DFT results

[r2SCAN] Mo2ErKO8 (No. 60): Mo–O nearest-neighbor distance = 1.72 Å, Er–O nearest-neighbor distance = 2.26 Å, K–O nearest-neighbor distance = 2.71 Å
[r2SCAN] Cu2BaP2 (No. 139): atomic volume = 19.2 Å3/atom
[r2SCAN] Ti3Zn2O8 (No. 186) (remark: has imaginary modes; without LO-TO splitting): highest phonon wavenumber at q = 0 (without LO–TO splitting) = 729 cm^-1
[r2SCAN+rVV10] C6H18Cl2MnN18O4 (No. 143): electric field gradient V_zz at Mn = 2.08 ×10²¹ V/m², Mn quadrupolar asymmetry parameter η_Q = 0.00, magnitude of the Mn quadrupole coupling constant = 16.6 MHz, highest-frequency Mn NQR line = 4.98 MHz
[r2SCAN] PbLi2GeS4 (No. 121): energy above the ground-state hull = 0.0 meV atom⁻¹, cohesive energy E_c = 3.66 eV/atom, D_calc = 4.18 g cm⁻³, heat of formation with spin-orbit effects included = -0.918 eV/atom [experimental value: density 4.244 g/cm³ (tetragonal, 173 K, calculated from X-ray cell)]
[PBEsol+DMFT] NiCu6Fe2Sc3 (No. 166): largest paramagnetic-state d-shell local moment at long times = 1.609 Bohr magnetons, largest instantaneous d-shell moment m_inst = 2.250 Bohr magnetons, mass enhancement factor = 2.491
[vdW-DF-C09] Ni5Cr (No. 65) (remark: doubtful: it includes the strain energy of another functional's geometry): formation energy = 0.00 eV/atom
[r2SCAN+rVV10] Mn12Rb7Sb12 (No. 12): calculated energy band gap = 0.00 eV